Computed values

## amorphous Co63Fe19B18
r2SCAN meta-GGA results
remark: a learned potential made the glass; this method failed its lab check
vibrational thermal conductivity at 300 K: 0.91 W/(m K)

## amorphous Co0.79Hf0.16Ta0.05
r2SCAN meta-GGA results
remark: a learned potential made the glass; this method failed its lab check
vibrational thermal conductivity at 300 K: 0.65 W/(m K)

## amorphous Fe69B31
r2SCAN meta-GGA results
remark: a learned potential made the glass; this method failed its lab check
vibrational thermal conductivity at 300 K: 0.88 W/(m K)